{"formula": "Na3P", "sg": "Fm-3m", "xc": "r2SCAN", "cell volume [Å³]": 332.8, "number of atoms in the cell": 16, "volume per atom [Å³]": 20.80}
{"formula": "PbCd2SSe2", "sg": "P-3m1, No. 164", "xc": "AM05", "cell volume [Å³]": 140.7, "number of formula units Z": 1}
{"formula": "Hf6SnBi2", "sg": "P-62m, No. 189", "xc": "PET-OMat-S (machine-learned potential)", "cell volume (9 atoms) [Å³]": 208.4}
{"formula": "Mg2STe", "sg": "Fdd2", "xc": "HSE06", "cell volume [Å³]": 882.7, "number of formula units Z": 8}
{"formula": "1T-HfS2", "sg": "P-3m1", "xc": "PET-OMAD-S+D3(BJ) (machine-learned potential)", "cell volume (Z = 1) [Å³]": 60.75}
{"formula": "PbS2 (lead(IV) sulfide)", "sg": "Fd-3m, No. 227", "xc": "PET-OMat-S (machine-learned potential)", "cell volume [Å³]": 1297, "number of formula units Z": 16, "volume per atom [Å³]": 27.02}
{"formula": "EuRhGa", "sg": "P4/nmm", "xc": "MACE-MPA-0 (machine-learned potential)", "cell volume [Å³]": 133.2, "number of atoms in the cell": 6}
{"formula": "In3SbTe3", "sg": "Cm, No. 8", "xc": "r2SCAN+rVV10", "cell volume [Å³]": 503.6, "number of formula units Z": 2}
{"formula": "ST12 germanium", "xc": "Tersoff (force field)", "cell volume (12 atoms) [Å³]": 261.4, "volume per atom [Å³]": 21.78}
{"formula": "Nb31VGe15B", "sg": "Cm, No. 8", "xc": "r2SCAN", "cell volume [Å³]": 1615, "number of atoms in the cell": 96}
{"formula": "Cu4Co8Sn3Si", "sg": "R-3m, No. 166", "xc": "PET-OMat-S (machine-learned potential)", "cell volume (hexagonal axes) [Å³]": 601.4, "number of atoms in the cell": 48}
{"formula": "KScO2", "sg": "R-3m, No. 166", "xc": "r2SCAN", "cell volume (hexagonal axes) [Å³]": 163.8, "number of atoms in the cell": 12, "volume per atom [Å³]": 13.65}
{"formula": "Hf3WO8", "sg": "P-4m2, No. 115", "xc": "PBEsol", "cell volume (Z = 1) [Å³]": 126.6}
{"formula": "AgGaTe2 (silver gallium telluride)", "sg": "I-42d, No. 122", "xc": "PBEsol", "cell volume (16 atoms) [Å³]": 477.2, "volume per atom [Å³]": 29.82}
{"formula": "Zn2Ge2As3P", "sg": "C2, No. 5", "xc": "PET-OMat-S (machine-learned potential)", "cell volume [Å³]": 363.6, "number of formula units Z": 2}
{"formula": "Zr2Ru3GeSi3", "sg": "Amm2, No. 38", "xc": "r2SCAN", "cell volume [Å³]": 278.4, "number of atoms in the cell": 18}